Simulation summary

r²SCAN run on CGeV3 (Cmcm, no. 63) finished: compliances at 0 K (S11) = 4.83 1/TPa, compliances at 0 K (S22) = 6.83 1/TPa, compliances at 0 K (S33) = 3.09 1/TPa, compliances at 0 K (S12) = -2.84 1/TPa, compliances at 0 K (S13) = -0.72 1/TPa, compliances at 0 K (S23) = -1.32 1/TPa